| crystal | space group | case | theory | remark | result |
|---|---|---|---|---|---|
| MoAl5 | P6322 | - | rev-vdW-DF2 | - | density of states within about 0.4 eV of the Fermi level 0.200 states/eV per atom |
| titanium hydrogen phosphate | P2₁/c, no. 14 | - | r2SCAN+rVV10 shifted to the HSE06 gap | - | onset of direct absorption at 1 per μm 4.73 eV; computed onset above band gap 0.11 eV; onset of direct absorption at 10 per μm 4.88 eV; direct absorption at 589 nm 0.00 per μm; efficiency of an ideal solar cell 0.5 μm thick by direct absorption 0.0 % |
| Sb₂SSe₂ | C2/m, no. 12 | - | rVV10 | - | highest zone-centre vibration of the computed cell 202.1 cm⁻¹ |
| FeScO2Br2 | Pmm2 | - | r2SCAN+U+rVV10 | - | energy above hull 30 meV/atom; density 4.24 g/cm³ |
| amorphous Ge32S68 | - | - | HSE06 | a learned potential made the glass | computed gap without tail states 2.993 eV |
| Zr₄ON | I4₁md, no. 109 | - | r²SCAN | - | energy of formation -1.66 eV per atom |
| double perovskite Ba₂ZnOsO₆ | - | - | r²SCAN | - | bulk modulus 144 GPa |
| AsOF | P2₁, no. 4 | - | AFQMC | - | cohesive energy 3.890 eV/atom |
| Y8GeTe4Se3 | R-3m | - | HSE06 | - | computed band gap 0.00 eV |
| ordered InAs₀.₅P₀.₂₅Sb₀.₂₅ | I-4, no. 82 | -1% biaxial strain in the (001) plane | PET-MAD-S 1.6 (machine-learned potential) | - | lowest optical phonon at the zone centre (negative if imaginary) 51.73 cm⁻¹ |
| BaV(SO4)2 | R-3 | - | r2SCAN+U | - | Curie temperature 2.0 K; mean field temperature 3.6 K; Curie Weiss temperature 3.6 K; magnon bandwidth 0.92 meV; spin wave stiffness 1.3 meV Å²; exchange stiffness 0.01 pJ/m |
| AgPtF₅ | C2/c, no. 15 | - | HSE06+SOC | - | undoped carriers of each sign (900 K) 2e+16 per cm³ |
| MnAsO2 | P-1 | - | r2SCAN+U | - | mean Bader charge (Mn) 1.78 e; mean Bader charge (As) 0.67 e; mean Bader charge (O) -1.23 e |
| PdCrIrO₆ | P-31c, no. 163 | - | r²SCAN | - | density 8.06 g/cm³ |
| BaPdTe | I4₁md, no. 109 | As(Te) | r2SCAN+rVV10 with HSE06 band edges | further charges may be stable | unpaired electrons (charge 0) 1; unpaired electrons (charge -1) 0.00 |
| MgGaAlTe₃Se | P1, no. 1 | - | r2SCAN and r2SCAN+rVV10 | - | electronic permittivity 6.72; ionic permittivity 2.54; refractive index 2.59; birefringence 0.087; reflectance below the gap 0.196; electronic polarisability 33.2 Å³ per formula unit |
| NaBa₄B₁₀O₁₈BrF₂ | P2₁/c, no. 14 | - | r2SCAN shifted to the HSE06 gap | - | refractive index at long wavelengths 1.66; electronic permittivity 2.76; refractive index at 589 nm 1.68; birefringence at long wavelengths 0.012; birefringence at 589 nm 0.012; Abbe number 67 |
| Y2ZrTe4 | C2/m | - | r2SCAN+rVV10 | - | reflectance (450 nm) 33 %; reflectance (550 nm) 30 %; reflectance (633 nm) 33 %; reflectance (650 nm) 33 % |
| In₂Te₂Se | Cc, no. 9 | - | strained cells' levels (r2SCAN, without spin-orbit coupling) | - | holes' deformation potential 2.0 eV |
| tantalum triselenide | Pmmn, no. 59 | - | r2SCAN+rVV10 | elastically unstable | elastic constant (C44) 7.5 GPa; elastic constant (C55) -8.2 GPa; elastic constant (C66) 39.6 GPa |
| TiMoSi | Ima2, no. 46 | - | LDA | - | energy of formation -0.60 eV per atom |
| Co5Al4Ge | P4/mmm | - | r²SCAN | - | volume 11.4 Å³ per atom |
| selenium | C222₁, no. 20 | holes | HSE06+SOC | - | highest power factor over relaxation time (300 K) 22 ×10¹⁰ W/(m K² s); highest power factor over relaxation time (600 K) 55 ×10¹⁰ W/(m K² s); highest power factor over relaxation time (900 K) 75 ×10¹⁰ W/(m K² s) |
| Ga₃Al₅N₇P | P3m1, no. 156 | - | PBEsol | - | volume 11.7 Å³ per atom |